Calculated properties

r²SCAN run on orthorhombic Sr-Pd-Al compound SrPd₂Al₃ in Cmcm finished: compression modulus = 88 GPa
r²SCAN0 run on hexagonal ScInCu₂O₄ (scandium indium copper oxide) in P-6m2, 2/2 SL finished: calculated VBM–CBM gap = 2.91 eV
r²SCAN run on La3ZnAlS7 in P63 finished: square root of the per-axis mean-square displacement (MSD) of La at 298 K = 0.093 Å, square root of the per-axis mean-square displacement (MSD) of Zn at 298 K = 0.116 Å, square root of the per-axis mean-square displacement (MSD) of Al at 298 K = 0.091 Å, square root of the per-axis mean-square displacement (MSD) of S at 298 K = 0.097 Å
r²SCAN run on NbCrPt2 in P4/mmm finished: Nb-projected spin moment magnitude from a calculation with spin-orbit coupling = 0.62 μ_B, Cr-projected spin moment magnitude from a calculation with spin-orbit coupling = 2.69 μ_B, total spin magnetic moment with spin-orbit coupling = 2.00 μB per formula unit
r²SCAN+D3(BJ) run on Ga5N2P3 in R3m finished: formation energy from the elements = -0.34 eV per atom
r²SCAN run on monoclinic Rh-Pt compound Rh₂Pt₅ in C2/m finished: Rh-projected spin moment magnitude from a calculation with spin-orbit coupling = 0.88 μ_B, Pt-projected spin moment magnitude from a calculation with spin-orbit coupling = 0.33 μ_B, total spin magnetic moment with spin-orbit coupling = 3.30 μB per formula unit
r²SCAN+rVV10 run on Sb(0001) bonded to β-gallia-structured Ga₂O₃(010) (remark: this method failed a lab check: a work of adhesion's change between two substrates) finished: interfacial cleavage energy = 0.59 J/m2, Wad (capped at 2γ_metal) = 0.59 J/m2
HSE run on monoclinic Lu₂SiPO₆N in Cm finished: total magnetic moment per atom = 0.00 μ_B/atom
r²SCAN and r²SCAN+rVV10 run on monoclinic Ag₂HgSiTeS₃ in Cm finished: static εr = 14.8
r²SCAN+rVV10 run on cubic SrPtSi (strontium platinum silicide) in P2₁3, (110) slab finished: γ_surf = 1.27 J/m2
HSE run on orthorhombic gallium orthotantalate (GaTaO₄) in Cmmm, (010) slab, O termination above GaTaO₂, from the bulk band edges finished: conduction band minimum below the vacuum level = 4.66 eV
HSE run on melt-quenched amorphous SiAlOxNy (Si:Al = 80:20, O:N = 93:7) (remark: a learned potential made the glass) finished: calculated Eg including tail states = 5.418 eV